{"compound": "Ca3Ga4O9", "space_group": "Cmm2", "system": "holes", "method": "r2SCAN + SOC", "remark": "The holes are so heavy that they may hop rather than move in bands, which the calculation assumes", "600 K Seebeck coefficient when doped to 1e+18 carriers per cubic centimeter [μV/K]": 732, "600 K Seebeck coefficient when doped to 1e+19 carriers per cubic centimeter [μV/K]": 534, "600 K Seebeck coefficient when doped to 1e+20 carriers per cubic centimeter [μV/K]": 336, "600 K Seebeck coefficient when doped to 1e+21 carriers per cubic centimeter [μV/K]": 144}